Calculated properties

TaInPdO6 (P4_2nm), T = 600 K; r2SCAN meta-GGA; cubic forces at classical thermal displacements percent of harmonic: 20; four phonon percent of heat carrying phonons scattering: 8; tunnelling percent of conductivity: 8